crystal; space group; theory; result
Cr3CoP4; Pm; r2SCAN meta-GGA; "resistivity–mean free path product along the worst axis 38.0 ×10⁻¹⁶ Ω m²; current spin polarisation P 59 %"
ZnPdZr; No. 63; r2SCAN meta-GGA; resistivity–mean free path product along the worst axis 17.2 ×10⁻¹⁶ Ω m²
AlAu₂Cu₄; No. 65; r2SCAN meta-GGA; resistivity–mean free path product along the worst axis 13.1 ×10⁻¹⁶ Ω m²
NbNi6Cu5; P2/m; r2SCAN meta-GGA; resistivity–mean free path product along the worst axis 22.5 ×10⁻¹⁶ Ω m²
IrBa₂O₆; No. 186; r2SCAN meta-GGA; "resistivity–mean free path product along the worst axis 163 ×10⁻¹⁶ Ω m²; current spin polarisation P 96 %"
Ti4Ni2Pd3; C2/m; r2SCAN meta-GGA; "resistivity–mean free path product along the worst axis 18.6 ×10⁻¹⁶ Ω m²; current spin polarisation P -6 %"
Er2Ni2In; P4/mbm; r2SCAN meta-GGA; resistivity–mean free path product along the worst axis 18.0 ×10⁻¹⁶ Ω m²
Fe₆GeB₂; No. 71; r2SCAN meta-GGA; "resistivity–mean free path product along the worst axis 15.9 ×10⁻¹⁶ Ω m²; current spin polarisation P 65 %"